Q: What does r2SCAN meta-GGA give for CaNi4Ga6 [P-6m2, no. 187]?
A: The real part of the dielectric function at 633 nm is -10 and the imaginary relative permittivity (2nk) at 633 nm is 19.

Task: estimate the r2SCAN meta-GGA result for W2Ru3Os3 [Pm, no. 6].
Answer: real part of the dielectric function at 633 nm 8.8 and imaginary relative permittivity (2nk) at 633 nm 25

Q: What does r2SCAN meta-GGA give for Ag3Au4Ge [I4/mmm, no. 139]?
A: The real part of the dielectric function at 633 nm is -15 and the imaginary relative permittivity (2nk) at 633 nm is 16.

Q: What does r²SCAN+rVV10 give for Na2Po5 [C2/m]?
A: The real part of the dielectric function at 633 nm is 0.02 and the imaginary relative permittivity (2nk) at 633 nm is 14.

Task: estimate the r2SCAN meta-GGA result for Zr4CNS2 [P-3m1, no. 164].
Answer: real part of the dielectric function at 633 nm -3.1 and imaginary relative permittivity (2nk) at 633 nm 14

Q: What does r2SCAN meta-GGA give for Mg2Rh2PdZn5 [P4/mbm, no. 127]?
A: The real part of the dielectric function at 633 nm is -5.4 and the imaginary relative permittivity (2nk) at 633 nm is 14.

Q: What does r2SCAN meta-GGA give for Sr2AgGaN [P21/m, no. 11]?
A: The real part of the dielectric function at 633 nm is 2.0 and the imaginary relative permittivity (2nk) at 633 nm is 5.1.

Q: What does r2SCAN meta-GGA give for Y2AgAu3Zn4 [P-4m2, no. 115]?
A: The real part of the dielectric function at 633 nm is -13 and the imaginary relative permittivity (2nk) at 633 nm is 8.4.

Q: What does r2SCAN meta-GGA give for Ca2Rh5SiB2 [P4/mbm, no. 127]?
A: The real part of the dielectric function at 633 nm is 4.0 and the imaginary relative permittivity (2nk) at 633 nm is 16.

Q: What does r2SCAN meta-GGA give for Y4Rh3Ir [P4/mmm, no. 123]?
A: The real part of the dielectric function at 633 nm is -6.3 and the imaginary relative permittivity (2nk) at 633 nm is 9.3.

Q: What does r2SCAN meta-GGA give for Mg2Pt5Ge [Pbam, no. 55]?
A: The real part of the dielectric function at 633 nm is -9.8 and the imaginary relative permittivity (2nk) at 633 nm is 37.

Q: What does r2SCAN meta-GGA give for Ca2Pt4AuSi3 [P-4m2, no. 115]?
A: The real part of the dielectric function at 633 nm is -8.4 and the imaginary relative permittivity (2nk) at 633 nm is 15.